In2Te3 (Imm2) was studied in r2SCAN+rVV10, where its conventional cell volume (Z = 2) equals 360.4 Å³.
PtTe (R-3m) was studied in r2SCAN+rVV10, where its volume of the conventional unit cell (hexagonal axes, Z = 6) equals 276.8 Å³.
Within PET-OMAD-S (machine-learned potential), monoclinic Cu2SnS3 is found to have a volume of the unit cell of 468.4 Å³ and a number of formula units Z of 4.
Within rev-vdW-DF2, TiSe2S (P21/m) is found to have a unit cell volume of 162.2 Å³ and a number of atoms in the cell of 8.
Within PBEsol, Ti4Zn3 (P6/mmm) is found to have a unit cell volume of 105.0 Å³ and a number of formula units Z of 1.
Within r2SCAN, SnSi5 (I-4m2) is found to have a conventional cell volume of 3331 Å³ and a number of atoms in the cell of 156.
B2 RhAl (Pm-3m) was studied in optB88-vdW, where its cell volume (Z = 1) equals 27.14 Å³.
BaRh2Zn3 (Cmcm) was studied in r2SCAN, where its unit cell volume equals 464.9 Å³, its number of atoms in the cell equals 24 and its volume per atom equals 19.37 Å³.